Calculated properties

Q: What does DFT-r2SCAN give for thulium oxysulfide (space group P-3m1, #164)?
A: The energy separation between the two highest valence bands is 0.00 eV.

Q: What does DFT-HSE06 give for amorphous La19.6Al11.2Si7.7O61.5 (remark: a learned potential made the glass)?
A: The calculated electronic band gap taking tail states into account is 5.354 eV.

Q: What does r2SCAN + spin-orbit coupling give for Cu3TaSe3S (space group R3m)?
A: The S (undoped, 900 K) is 137 μV/K.

Task: estimate the DFT-r2SCAN result for Cu4Pt (space group I4/m, #87).
Answer: interband contribution to ε_2 at 0.5 eV 63, interband contribution to ε_2 at 0.75 eV 37, interband contribution to ε_2 at 1 eV 20, interband contribution to ε_2 at 1.25 eV 18, interband contribution to ε_2 at 1.5 eV 17 and interband contribution to ε_2 at 2 eV 15

Q: What does r2SCAN's bands fitted to HSE06's (with spin-orbit coupling) give for SnZnO2 (space group C2/m, #12)?
A: The electronic band gap used (HSE06 hybrid functional, spin-orbit effects included) is 2.39 eV.

Task: estimate the r2SCAN with HSE06 band edges result for a Sm atom occupying a Te lattice site in zincospiroffite (Zn2Te3O8) (at (0.14, 0.2, 0.05), Wyckoff 8f) (remark: further charges may be stable).
Answer: free-to-bound emission linewidth at 300 K (electron capture in charge state 0) 0.62 eV

Task: estimate the r2SCAN+rVV10 result for C12H9EuN2O8 (space group Cc, #9).
Answer: second-order elastic constant C11 38.6 GPa, second-order elastic constant C12 16.8 GPa, second-order elastic constant C13 18.7 GPa, second-order elastic constant C22 48.3 GPa, second-order elastic constant C23 20.6 GPa and second-order elastic constant C33 26.3 GPa

Q: What does r2SCAN+rVV10 give for Cs3P7 (space group P4_1, #76)?
A: The mean Bader effective charge Q_B of Cs is 0.79 e and the mean Bader effective charge Q_B of P is -0.34 e.

Q: What does DFT-HSE06 give for Pb3CdSSe3 (space group Imm2) (+2% uniaxial strain along [100])?
A: The calculated band-gap energy is 1.38 eV.

Task: estimate the DFT-PBEsol result for MgRh2B2 (space group I4/mmm).
Answer: lowest ω_opt(Γ) (< 0 if imaginary) 166.1 cm-1, ab-plane electron-phonon resistivity at 300 K 12.36 μΩ cm, phonon-limited electrical resistivity ρ_c at 300 K 22.75 μΩ cm, electron-phonon coupling constant λ 0.198 and 300 K electron mean free path 20.51 nm

Q: What does DFT-HSE06 give for CsCO (space group I4/mmm, #139)?
A: The a-axis lattice constant is 4.403 Å, the unit cell dimension c is 13.58 Å, the ρ is 4.060 g/cm^3, the mean NN distance is 1.839 Å and the mean interatomic distance between cesium and its 9 nearest neighbouring atoms is 3.211 Å.

Q: What does r2SCAN with HSE06 band edges give for interstitial N in β-Ge3N4 (space group P63/m) (in equilibrium with the phases into which the crystal would decompose) (remark: further charges may be stable)?
A: The formation energy at the VBM for charge state +2 is 2.54 eV, the formation energy at the VBM for charge state +1 is 3.27 eV, the formation energy at the VBM for charge state 0 is 5.03 eV, the formation energy at the VBM for charge state -1 is 7.11 eV and the formation energy at the VBM for charge state -3 is 12.89 eV.

Q: What does DFT-PBEsol give for magnesium silicon nitride (space group Cm, #8)?
A: The average volume per atom is 10.7 Å3/atom.

Task: estimate the r2SCAN with HSE06 band edges result for an Er atom occupying a Zn lattice site in B4 zinc oxide (under the most favorable growth conditions for the defect) (remark: further charges may be stable).
Answer: formation energy ΔE_f with the Fermi level at the center of the bandgap -0.22 eV

Task: estimate the r2SCAN+rVV10 shifted to the HSE06 gap result for IrPCl2 (space group P3m1, #156).
Answer: ordinary refractive index at 589 nm 2.76 and RI at 589 nm (along c) 2.53

Task: estimate the r2SCAN+U result for Rh2PdNiO6 (space group R3, #146).
Answer: ΔE_f -0.94 eV atom⁻¹

Q: What does DFT-HSE06 give for Rb4TeSeS4 (space group Cm) (on the lattice of Cs4TeSeS4)?
A: The lowest ω_opt(Γ) (< 0 if imaginary) is 22.08 cm-1.

Task: estimate the DFT-r2SCAN result for PdIr5Mo2 (space group Amm2, #38).
Answer: Ir–Ir nearest-neighbor distance 2.69 Å, minimum Mo–Ir interatomic distance 2.70 Å and minimum Mo–Pd interatomic distance 2.71 Å

Q: What does r2SCAN+U+rVV10 shifted to the HSE06 gap give for manganese tetrafluoride (space group Cmce, #64)?
A: The index of refraction for a-polarized light (589 nm) is 1.84, the n_b(589 nm) is 1.95 and the RI at 589 nm (along c) is 1.92.

Task: estimate the DFT-r2SCAN result for GaInSc2N4 (space group Cmmm, #65).
Answer: lowest ω_opt(Γ) (< 0 if imaginary) 82.52 cm-1

Q: What does HISS give for AgTeF6 (space group Fm-3m) (+0.8% biaxial strain in the (111) plane)?
A: The lowest ω_opt(Γ) (< 0 if imaginary) is 34.91 cm-1.

Q: What does r2SCAN+U give for Mo16YO44 (space group P1, #1)?
A: The slope of E_g versus pressure is 21.7 meV/GPa, the calculated derivative of the band gap with respect to ln V is -0.73 eV, the calculated hydrostatic deformation potential of the lowest direct gap (dE/d ln V) is -0.55 eV, the d(log moment)/d(log volume) is 0.13 and the bulk modulus B is 33.8 GPa.

Task: estimate the r2SCAN+rVV10 result for the (021) face of AgCsBr2 (space group Cmcm, #63) (terminated by Br over Ag).
Answer: outward displacement of the outermost Br atoms relative to the slab centre -0.29 Å

Q: What does DFT-PBEsol give for Fe2Mn (space group C2/m)?
A: The magnetic moment per atom is 0.00 Bohr magnetons per atom.